Computed values

Mg2O(CN2) [#12]
functional: r2SCAN+rVV10
volume of the unit cell: 242.6 Å³
number of atoms in the cell: 24

Zr2GeSiSe8 [Pmmm]
functional: DFT-PBEsol
unit-cell volume: 290.8 Å³
number of atoms in the cell: 12
volume per atom: 24.23 Å³

ilmenite cadmium metastannate [#148]
functional: DFT-PBEsol
cell volume (hexagonal axes, 30 atoms): 391.9 Å³
volume per atom: 13.06 Å³

BaTaNO2 [#99]
functional: MS0
volume of the unit cell: 72.20 Å³
number of atoms in the cell: 5

TaNi4 [#87]
functional: DFT (r2SCAN)
conventional cell volume: 117.3 Å³
number of atoms in the cell: 10

La3SiBr3 [#221]
functional: r2SCAN+rVV10
cell volume: 225.3 Å³
number of atoms in the cell: 7

ZrMoSi [Pnma]
functional: DFT-PBEsol
volume of the conventional unit cell (Z = 4): 198.0 Å³

BaSeP2O8 [#12]
functional: MACE-MPA-0 (machine-learned potential)
unit cell volume: 351.0 Å³
number of formula units Z: 2
volume per atom: 14.62 Å³